Calculated properties

* monoclinic LiH3O2 [C2/m, #12], -0.75% (001) biaxial strain: LDA E(ε) − E(0) 0.164 meV atom⁻¹, average in-plane normal stress (+ tensile, − compressive) -0.485 GPa
* Ca4Bi6O13 [Amm2]: r2SCAN gravimetric heat capacity at constant volume (298 K) 0.300 kJ/(kg K)
* monoclinic WCaF5 [C2/c, #15]: r²SCAN+U elastic stiffness constant C46 -9.5 GPa
* tetragonal Al2BaSi2 [I4/mmm, #139], (101) facet, 8.0 Å thick layer: HSE06 theoretical bandgap 0.00 eV
* wurtzite-derived Mg2SbN3 [Cmc21]: r²SCAN+rVV10 E_form -0.58 eV atom⁻¹
* P6_3/mmc MoTe2(0001) grown on F-43m InP(100): r²SCAN+rVV10 with HSE06 band edges valence band lineup (MoTe2 measured from InP) -0.246 eV, conduction band lineup (MoTe2 measured from InP) -0.419 eV
* CaRh2PdB [P4/mmm]: r2SCAN Rh magnetic moment 0.20 μ_B, Pd magnetic moment 0.11 μ_B
* monoclinic OsCa2IO6 [C2/m, #12]: r2SCAN average osmium spin moment with its induced spin polarisation included 1 μ_B
* monoclinic NiZnF5 [C2/c, #15]: r²SCAN+U and HSE06 static dielectric constant 7.4
* V2Ag3Sb4 [P63/mmc]: r2SCAN saturation magnetization 0.002 T, spin polarization of the density of states at the Fermi level 2 %
* rhombohedral Pd6Gd2Si [R-3m, #166]: r2SCAN magnetic moment 1.59 μ_B/atom
* hexagonal In6Au3Ba2 [P-62m, #189]: r2SCAN reflectivity for light of wavelength 450 nm 56 %, reflectivity for light of wavelength 550 nm 55 %, reflectivity for light of wavelength 633 nm 57 %, reflectivity for light of wavelength 650 nm 59 %